{"formula": "MgPd2Al", "sg": "Fm-3m", "xc": "r2SCAN", "volume per atom [Å^3/atom]": 14.8}
{"formula": "Br6 Cs1 Li2 Sc1", "sg": "R-3, No. 148", "xc": "PET-MAD-S 1.6 (machine-learned potential)", "remark": "without LO-TO splitting", "highest-frequency Γ mode without LO–TO splitting [cm-1]": 311}
{"formula": "film of Mg(0001) [P6_3/mmc] on Ti3Al(0001) [P6_3/mmc]", "xc": "r2SCAN+rVV10", "separation work [J m-2]": 2.41, "minimum interfacial distance [angstrom]": 2.66, "ΔΦ (Mg relative to Ti3Al) [eV]": -0.475}
{"formula": "Mg3 Sc5", "sg": "Cmmm, No. 65", "xc": "r2SCAN", "total magnetic moment per atom [μ_B/atom]": 0.00}
{"formula": "Sr4GeS5", "sg": "I4/m", "xc": "PBEsol", "volume per atom [Å^3/atom]": 25.3}
{"formula": "Au2 Eu1 La1", "sg": "P2_1/m, No. 11", "xc": "r2SCAN", "calculated band-gap energy (incl. SOC) [eV]": 0.00}
{"formula": "Ag2 F8 Ga1 Pb1", "sg": "P2/m, No. 10", "xc": "r2SCAN", "average Bader volume of Ag [Å^3]": 17.6, "average Bader volume of Pb [Å^3]": 21.5, "average Bader volume of Ga [Å^3]": 6.6, "average Bader volume of F [Å^3]": 13.7}
{"formula": "Au6 In1 Zn2", "sg": "C2/m, No. 12", "xc": "r2SCAN", "(ρλ)_max (worst transport axis) [×10⁻¹⁶ Ω m²]": 13.4}